First-principles data

Within DFT (LDA), scandium substituting for cadmium in chalcopyrite As₂CdSi (space group I4̄2d, tetragonal) (1/8 substitution) (remark: doubtful: it includes the strain energy of another functional's geometry) is found to have a substitution energy of -0.52 eV.
Strontium substituting for barium in BaO₄U (space group Pbcm, orthorhombic) (1/4 substitution) was studied in SevenNet-0 (machine-learned potential), where its substitution energy equals 0.16 eV.
Within DFT-PBEsol, Y substituting for La in Mg3La3PdAu2 (space group P31m) (1 in 9) is found to have a substitution energy of -0.14 eV.
Within PET-OMat-S (machine-learned potential), Au substituting for Ni (site 1 of 2) in RuPtNi2Al4 (space group P4/mmm) (1 in 8) is found to have a substitution energy of 1.02 eV.
Palladium substituting for germanium in orthorhombic GeMgN₂ (space group Pna2₁, orthorhombic) (1/8 substitution) was studied in DFT-PBEsol, where its substitution energy equals 5.62 eV.
Within MS0, gold substituting for silver in AgIrMo₅Ti (space group Pmm2, orthorhombic) (1/4 substitution) (remark: doubtful: it includes the strain energy of another functional's geometry) is found to have a substitution energy of -1.17 eV.
Sn substituting for Ge in Hf2GeSb (space group P63/mmc) (1 in 8) was studied in DFT-PBEsol, where its substitution energy equals 1.26 eV.
Zinc substituting for silver in chalcopyrite AgAlSe₂ (space group I4̄2d, tetragonal) (1/10 substitution) was studied in MACE-MPA-0 (machine-learned potential), where its substitution energy equals -0.03 eV.
Within MACE-MPA-0 (machine-learned potential), silver substituting for titanium in In₅Ti₂ (space group P4/mbm, tetragonal) (1/8 substitution) is found to have a substitution energy of 0.96 eV.
Within DFT (r2SCAN), cadmium substituting for bismuth in BaBi₂Pd₄ (space group P4₂/mnm, tetragonal) (1/8 substitution) is found to have a substitution energy of 0.23 eV.
Within hybrid DFT (HSE06), hydrogen substituting for oxygen (site 1 of 4) in O₇Sn₂Sr₃ (space group Cmcm, orthorhombic) (1/28 substitution) (remark: doubtful: it includes the strain energy of another functional's geometry) is found to have a substitution energy of 4.83 eV.
Within hybrid DFT (HSE06), As substituting for S (site 1 of 2) in BaCu2SnS4 (space group P3121) (1 in 12) (remark: doubtful: it includes the strain energy of another functional's geometry) is found to have a substitution energy of 2.14 eV.
Silver substituting for copper in Al₂CuFePt₂Ti₂ (space group P4̄m2, tetragonal) (1/4 substitution) was studied in BEEF-vdW (remark: doubtful: it includes the strain energy of another functional's geometry), where its substitution energy equals 0.71 eV.
Within DFT (r2SCAN), fluorine substituting for oxygen (site 6 of 12) in gamma-CuMoO₄ (1/24 substitution) is found to have a substitution energy of -1.04 eV.
Within hybrid DFT (HSE06), indium substituting for gallium in GaSc₂Zn (space group P4/mmm, tetragonal) (1/8 substitution) is found to have a substitution energy of 0.45 eV.
Boron substituting for nitrogen in delta-NW (space group P6̄m2, hexagonal) (1/18 substitution) was studied in DFT (r2SCAN), where its substitution energy equals -1.51 eV.